Within GGA-PBEsol, EuCa<sub>2</sub>Zn<sub>2</sub> (space group Cmmm) is found to have a conventional cell volume (Z = 2) of 285.1 Å³. Within r²SCAN, zinc oxide (ZnO) (space group F-43m) is found to have a conventional cell volume (Z = 4) of 95.06 Å³. Within SevenNet-0 (machine-learned potential), ScAu<sub>2</sub>FeO<sub>4</sub> (space group C2/m) is found to have a conventional cell volume (16 atoms) of 217.8 Å³. YScAl<sub>2</sub>N<sub>4</sub> (space group C2/m) was studied in r²SCAN, where its conventional cell volume (Z = 2) equals 171.1 Å³.